Simulation summary

| crystal | space group | method | ρ [g cm⁻³] | energy relative to competing phases [meV per atom] | atomization energy per atom [eV per atom] | N(E_F) [per eV per atom] |
|---|---|---|---|---|---|---|
| GaMg | I41/a | DFT (r2SCAN) | 4.12 | 8 | 2.44 | 0.31 |